DFT results

alpha-quartz GeO2 (P3121) was studied in HSE06, where its volume of the conventional unit cell (Z = 3) equals 126.4 Å³. trigonal intermetallic Mg2Hf3 (P-3m1, trigonal) was studied in r²SCAN, where its volume of the conventional unit cell equals 112.7 Å³ and its number of atoms in the cell equals 5. La2Pt4B (P21/m) was studied in r²SCAN, where its volume of the conventional unit cell equals 284.1 Å³, its number of formula units Z equals 2 and its volume per atom equals 20.29 Å³. orthorhombic intermetallic Hf3Sc3Au8 (Amm2, orthorhombic) was studied in r²SCAN, where its volume of the conventional unit cell equals 532.4 Å³ and its number of atoms in the cell equals 28. chalcopyrite magnesium silicon diphosphide was studied in r²SCAN+rVV10, where its volume of the conventional unit cell equals 330.7 Å³ and its number of formula units Z equals 4. Within GGA-PBEsol, rhombohedral AgAuTlBiCl6 (R3, rhombohedral) is found to have a volume of the conventional unit cell (hexagonal axes, Z = 3) of 838.2 Å³ and a volume per atom of 27.94 Å³. trigonal silver hafnium chloride (Ag2HfCl6) (P-31m, trigonal) was studied in rev-vdW-DF2, where its volume of the conventional unit cell equals 227.6 Å³, its number of atoms in the cell equals 9 and its volume per atom equals 25.29 Å³. Within r²SCAN, rhombohedral cobalt aluminum germanide (Co5Al3Ge2) (R-3m, rhombohedral) is found to have a volume of the conventional unit cell (hexagonal axes) of 346.5 Å³ and a number of formula units Z of 3. RbFeO(SO4) (Pna21) was studied in r²SCAN, where its volume of the conventional unit cell (64 atoms) equals 924.8 Å³. monoclinic intermetallic RuCo (C2/m, monoclinic) was studied in MACE-MPA-0 (machine-learned potential), where its volume of the conventional unit cell (Z = 4) equals 98.77 Å³. Within GGA-PBEsol, orthorhombic calcium copper beryllium silicide (CaCu2Be2Si) (Cmmm, orthorhombic) is found to have a volume of the conventional unit cell (12 atoms) of 157.8 Å³. Within MACE-MPA-0 (machine-learned potential), Be4TeSe7 (F-43m) is found to have a volume of the conventional unit cell of 1188 Å³ and a number of formula units Z of 4. orthorhombic intermetallic PdIn3 (Cmcm, orthorhombic) was studied in GGA-PBEsol, where its volume of the conventional unit cell equals 335.7 Å³, its number of atoms in the cell equals 16 and its volume per atom equals 20.98 Å³. Within HSE06, tetragonal Ba3STe2 (I4/mmm, tetragonal) is found to have a volume of the conventional unit cell (12 atoms) of 482.0 Å³ and a volume per atom of 40.17 Å³. rhombohedral rubidium lanthanum fluoride (RbLaF4) (R-3m, rhombohedral) was studied in PBEsol+D3(BJ), where its volume of the conventional unit cell (hexagonal axes) equals 328.2 Å³, its number of formula units Z equals 3 and its volume per atom equals 18.23 Å³. orthorhombic intermetallic LiSr2Zn (Amm2, orthorhombic) was studied in r²SCAN, where its volume of the conventional unit cell (Z = 2) equals 278.0 Å³ and its volume per atom equals 34.75 Å³.